According to VASP (LDA), ballistically displaced Al in GaSb subjected to +1.3% strain has a barrier against return of 0.281 eV and a pair's relaxation volume of -6.42 Å³.
According to PBEsol with the dimer method, ballistically displaced Tl in AlAs subjected to −2% strain has a barrier against return of 0.116 eV.